- Ag3PO4 in P-43n: HSEsol total spin moment per formula unit 0.00 μB
- Ca1 In2 Ni1 O5 in Pmc21: r²SCAN+U (remark: the magnetic order is undecided) total spin moment per formula unit 0.00 μB